A15 IrNb3, point defect Lu_Nb, 1 in 24 by TM (remark: doubtful: it includes the strain energy of another functional's geometry) → ΔE_sub 0.8 eV
FeMn2NZn in #123 by r2SCAN → average volume of manganese atoms by Bader partitioning 11.3 Å3, average volume of iron atoms by Bader partitioning 11.8 Å3, average volume of zinc atoms by Bader partitioning 15.4 Å3, average volume of nitrogen atoms by Bader partitioning 9.2 Å3
Cl8Hg2PdTl2 in #12, holes by HSE06 with spin–orbit coupling → absolute Seebeck coefficient S(T = 900 K) at doping level N = 1e+18 cm⁻³ 708 μV/K, absolute Seebeck coefficient S(T = 900 K) at doping level N = 1e+19 cm⁻³ 510 μV/K, absolute Seebeck coefficient S(T = 900 K) at doping level N = 1e+20 cm⁻³ 311 μV/K, absolute Seebeck coefficient S(T = 900 K) at doping level N = 1e+21 cm⁻³ 119 μV/K
C12H12N2O2 in P21/c by r2SCAN+rVV10 shifted to the HSE06 gap → direct optical absorption onset E_onset at 1 μm⁻¹ 4.84 eV, calculated optical absorption onset relative to E_g 0.12 eV, direct optical absorption onset E_onset at 10 μm⁻¹ 5.11 eV, α_dir(589 nm) 0.00 per μm, ideal solar conversion efficiency of a 0.5 micron thick PV cell without phonon-assisted absorption 0.0 %
Al2PdPt2 in #127 by r2SCAN → principal EFG component V_zz at the Pd site -5.12 ×10²¹ V/m², (V_xx − V_yy)/V_zz at the Pd site 0.00, Pd NQCC (absolute value) 81.8 MHz, Pd NQR frequency ν_NQR (highest line) 24.5 MHz, principal EFG component V_zz at the Al site -1.71 ×10²¹ V/m², (V_xx − V_yy)/V_zz at the Al site 0.06
Mg2LaTaO6 in R-3, at 7.5 GPa by HSE06+BSE (remark: doubtful) → binding energy of the lowest Q = 0 exciton 0.993 eV, energy of the first bright exciton 5.162 eV, strong-absorption onset (α = 10 μm⁻¹) 5.009 eV, 589 nm reflectivity 12.63 %, 589 nm refractive index 2.102
AsCd4Cu7 in #58 by r2SCAN → DOS at the Fermi level 0.28 per eV per atom
Cl6GaKTh in #163 by r2SCAN+rVV10 → electron effective mass 11.00 m₀